r2SCAN + spin-orbit coupling run on B2 IrSc (space group Pm-3m), n-type carriers (remark: The undoped crystal's own electrons and holes change the coefficient by 10 μV/K or more up to 10²¹ per cm³ at 300 K, up to 10²¹ at 600 K and up to 10²¹ at 900 K, and the second set's often at heavier doping and lower temperature too. Those values, of which some even have their sign reversed, hang on the overlap, and on giving electrons and holes the same relaxation time. HSE06 gives these bands no gap) finished: absolute Seebeck coefficient S(T = 600 K) at doping level N = 1e+18 cm⁻³ = 0 μV/K, absolute Seebeck coefficient S(T = 600 K) at doping level N = 1e+19 cm⁻³ = 0 μV/K, absolute Seebeck coefficient S(T = 600 K) at doping level N = 1e+20 cm⁻³ = -3 μV/K, absolute Seebeck coefficient S(T = 600 K) at doping level N = 1e+21 cm⁻³ = -44 μV/K